Computed values

orthorhombic Rb2MnO3 (space group No. 63)
functional: r2SCAN+U
average manganese spin moment with its induced spin polarisation included: 3 Bohr magnetons

trigonal RbAg2FeV2O8 (space group No. 147)
functional: r2SCAN+U
average iron spin moment with its induced spin polarisation included: 5 Bohr magnetons

tetragonal Hf2Co2Ag (space group No. 127)
functional: DFT (r2SCAN)
average cobalt spin moment with its induced spin polarisation included: 0.82 Bohr magnetons

monoclinic Ag2Ru2O7 (space group No. 12)
functional: DFT (r2SCAN)
average ruthenium spin moment with its induced spin polarisation included: 1.08 Bohr magnetons

monoclinic Na2MgMn2O6 (space group No. 12)
functional: r2SCAN+U
average manganese spin moment with its induced spin polarisation included: 3 Bohr magnetons

tetragonal Fr3Ni2F7 (space group No. 139)
functional: r2SCAN+U
average nickel spin moment with its induced spin polarisation included: 2 Bohr magnetons

tetragonal ZrTi2Ga2 (space group No. 127)
functional: DFT (r2SCAN)
remark: The state that began with all its spins parallel has lost its moments, and lies 24 meV per spin above this order in r2SCAN, which is far less than parallel spins do in the model. So its spins don't follow the model, and none of these values can be relied on
average titanium spin moment with its induced spin polarisation included: 1.16 Bohr magnetons

monoclinic Sr2RuTaO6 (space group No. 12)
functional: DFT (r2SCAN)
average ruthenium spin moment with its induced spin polarisation included: 1 Bohr magnetons

rhombohedral Mg2CrV3O8 (space group No. 148)
functional: r2SCAN+U
average chromium spin moment with its induced spin polarisation included: 3 Bohr magnetons
average vanadium spin moment with its induced spin polarisation included: 2 Bohr magnetons

trigonal Sr3Fe2NbO9 (space group No. 164)
functional: DFT (r2SCAN)
average iron spin moment with its induced spin polarisation included: 4.43 Bohr magnetons

tetragonal CuFeCrO4 (space group No. 91)
functional: DFT (r2SCAN)
average iron spin moment with its induced spin polarisation included: 4.42 Bohr magnetons
average chromium spin moment with its induced spin polarisation included: 2.26 Bohr magnetons

trigonal AgCrSe2 (silver chromium diselenide) (space group No. 164)
functional: DFT (r2SCAN)
average chromium spin moment with its induced spin polarisation included: 3 Bohr magnetons

MnPO4 (space group Pnma)
functional: r2SCAN+U
average manganese spin moment with its induced spin polarisation included: 4 Bohr magnetons

LiFe(SO4)(OH) (space group P21/c)
functional: r2SCAN+U
average iron spin moment with its induced spin polarisation included: 4 Bohr magnetons

tetragonal Sr3Rh2O7 (space group No. 139)
functional: DFT (r2SCAN)
average rhodium spin moment with its induced spin polarisation included: 1.08 Bohr magnetons

rhombohedral Cs3HgMn2Cl9 (space group No. 166)
functional: r2SCAN+U+rVV10
average manganese spin moment with its induced spin polarisation included: 5 Bohr magnetons

HfTaCo2 (space group Cmcm)
functional: DFT (r2SCAN)
average cobalt spin moment with its induced spin polarisation included: 1.45 Bohr magnetons

trigonal ZnSnVF6 (space group No. 163)
functional: r2SCAN+U
average vanadium spin moment with its induced spin polarisation included: 3 Bohr magnetons

tetragonal GaTaVO6 (space group No. 102)
functional: r2SCAN+U
average vanadium spin moment with its induced spin polarisation included: 1 Bohr magnetons

orthorhombic AgScF5 (space group No. 71)
functional: DFT (r2SCAN)
average silver spin moment with its induced spin polarisation included: 1 Bohr magnetons

monoclinic Zn2TaMoO6 (space group No. 11)
functional: r2SCAN+U
average molybdenum spin moment with its induced spin polarisation included: 3 Bohr magnetons

orthorhombic Sm3FeO6 (space group No. 36)
functional: r2SCAN+U
average iron spin moment with its induced spin polarisation included: 5 Bohr magnetons

MnPS3 (space group R-3)
functional: DFT (r2SCAN)
average manganese spin moment with its induced spin polarisation included: 4.94 Bohr magnetons

double perovskite Ba2CoWO6
functional: r2SCAN+U
average cobalt spin moment with its induced spin polarisation included: 3 Bohr magnetons

triclinic BaAg2OsBr8 (space group No. 2)
functional: r2SCAN+rVV10
average osmium spin moment with its induced spin polarisation included: 2 Bohr magnetons

Zn2NiF6 (space group C2/m)
functional: r2SCAN+U
average nickel spin moment with its induced spin polarisation included: 2 Bohr magnetons

tetragonal CaFe2P2 (space group No. 139)
functional: DFT (r2SCAN)
remark: With all its spins parallel, the crystal lies 62 meV per spin above this order in r2SCAN, which is far less than in the model. So its spins don't follow the model, and none of these values can be relied on
average iron spin moment with its induced spin polarisation included: 2.21 Bohr magnetons

triclinic BaMgCo2F8 (space group No. 2)
functional: r2SCAN+U
average cobalt spin moment with its induced spin polarisation included: 3 Bohr magnetons

tetragonal Ca2NiO3Br (space group No. 129)
functional: DFT (r2SCAN)
average nickel spin moment with its induced spin polarisation included: 1 Bohr magnetons

triclinic MoCl5 (molybdenum pentachloride) (space group No. 2)
functional: r2SCAN+U+rVV10
average molybdenum spin moment with its induced spin polarisation included: 1 Bohr magnetons

orthorhombic LiTiMoO4 (space group No. 63)
functional: DFT (r2SCAN)
average molybdenum spin moment with its induced spin polarisation included: 2.79 Bohr magnetons

orthorhombic LiAg2F4 (space group No. 70)
functional: DFT (r2SCAN)
average silver spin moment with its induced spin polarisation included: 0.50 Bohr magnetons